Calculated properties

formula; symmetry; functional; calculated whole band gap of the insulating spin [eV]
CaV3O6; P4_2/nmc, no. 137; r²SCAN+U; 3.73
Rb2CmO3; C2/m, no. 12; r²SCAN; 4.13
LiEu4B3N6; Im-3m, no. 229; r²SCAN; 2.94
Sr4Ca4Co5Fe3O24; P1, no. 1; r²SCAN+U; 0.89
RbK2(CO3)2; R-3m, no. 166; r²SCAN; 4.85
Tl3Pu2Br8; C2/m, no. 12; r²SCAN+rVV10; 3.32
Ba4Al3TiO4(PO4)4F4; P-1, no. 2; r²SCAN; 1.12
AgMn2Cl6; P-31m; r²SCAN+U; 4.03
CuAmSe2; P3m1, no. 156; r²SCAN; 2.09
Mn3Co3Si2; R3m, no. 160; r²SCAN; 1.19
Tl2NiRh3F12; R-3m, no. 166; r²SCAN+U; 1.74
InRh5S8; F-43m; r²SCAN; 0.76
Sr2NpPuN4; P2/m, no. 10; r²SCAN; 1.70
Rb2UNp2Te6; C2/m, no. 12; r²SCAN+rVV10; 2.31